When tetragonal HgZnGeS₄ (I4̄, No. 82) is calculated with an optimally tuned hybrid (PBE-based), the optimally tuned αSR is 26.8 % and the position variance ⟨r²⟩ − ⟨r⟩² of the tuning Wannier function is 2.01 Å².
We ran an optimally tuned hybrid (PBE-based) on monoclinic mercury gallium selenide Hg₃Ga₄Se₉ (C2, No. 5) and found that its optimally tuned αSR is 28.0 % and its position variance ⟨r²⟩ − ⟨r⟩² of the tuning Wannier function is 2.64 Å².